Simulation summary

## KBa7Sc4Nb4O24 in P-43m
DFT (r2SCAN) results
unit cell volume (Z = 1): 558.0 Å³

## NaLi<sub>2</sub>Sb in Fm-3m
DFT (r2SCAN) results
unit cell volume: 315.7 Å³
number of formula units Z: 4
volume per atom: 19.73 Å³